At the r2SCAN+U level, AlNb4V3O16 (space group Pmm2) shows a unit-cell volume of 261.6 Å³ and a number of formula units Z of 1. At the DFT-LDA level, UPt5Al2 (space group I4/mmm, tetragonal) shows a unit-cell volume of 248.1 Å³ and a number of formula units Z of 2. At the PBE+D3(BJ) level, SrBiCuSe3 (space group Cmcm) shows a unit-cell volume of 591.3 Å³, a number of atoms in the cell of 24 and a volume per atom of 24.64 Å³. According to PET-OMat-S (machine-learned potential), IrNi3Si4 (space group Pm, monoclinic) has a unit-cell volume (Z = 1) of 102.7 Å³. According to r2SCAN+rVV10, Ba5GeSb2 (space group Pnma) has a unit-cell volume (Z = 4) of 1299 Å³. At the r2SCAN meta-GGA level, Cu2ReO5 (space group P-1, triclinic) shows a unit-cell volume of 215.0 Å³ and a number of formula units Z of 2.